Simulation summary

| Formula | Space group | Functional | Volume [Å³ per atom] |
|---|---|---|---|
| GaAl3P2As2 | #38 | r²SCAN | 21.6 |